| Crystal | Space group | Method | Result |
|---|---|---|---|
| Nb2 O15 Ta4 | Cm, monoclinic | r2SCAN | conventional cell volume (42 atoms) 541.7 Å³ |
| BaSrLaWO6 | P-1 | r²SCAN+U | conventional cell volume (20 atoms) 311.0 Å³ |
| cubic perovskite SrNbO3 | Pm-3m, cubic | PBE | conventional cell volume 67.05 Å³; number of atoms in the cell 5 |
| As2 Au1 Ga3 Se2 | P-4m2, tetragonal | rev-vdW-DF2 | conventional cell volume 193.9 Å³; number of atoms in the cell 8 |
| Be4 F6 Se1 | F-43m, cubic | r2SCAN | conventional cell volume 702.7 Å³; number of atoms in the cell 44 |
| alpha-quartz silica | - | r2SCAN | conventional cell volume 113.6 Å³; number of formula units Z 3 |
| Mg3Cd5Si4 | P-43m | MS-PBEl | conventional cell volume (12 atoms) 260.0 Å³ |
| Tl2PtBr5F | I4mm | LDA | conventional cell volume (Z = 2) 465.8 Å³ |
| Cl2 Cs2 I2 Yb1 | I4/mmm, tetragonal | r²SCAN+rVV10 | conventional cell volume (14 atoms) 553.3 Å³ |
| BaCd2Al | Cmcm | BEEF-vdW | conventional cell volume (Z = 4) 461.3 Å³; volume per atom 28.83 Å³ |
| Ir1 Nb1 | P21/m, monoclinic | PBEsol | conventional cell volume 62.95 Å³; number of formula units Z 2 |
| Al3 As8 Ga4 In1 | R3m, rhombohedral | HSE06 | conventional cell volume (hexagonal axes, 48 atoms) 1133 Å³ |
| S4 Se2 Sn3 | Cm, monoclinic | PBE+D3(BJ) | conventional cell volume (Z = 2) 424.0 Å³; volume per atom 23.56 Å³ |
| Ge2 In1 Sc1 Se5 | P3m1, trigonal | r²SCAN+rVV10 | conventional cell volume (Z = 1) 221.2 Å³ |
| Ca3 N6 Pu2 U1 | C2/m, monoclinic | r2SCAN | conventional cell volume (24 atoms) 365.0 Å³ |
| fcc tin | - | PBEsol | conventional cell volume (4 atoms) 106.1 Å³ |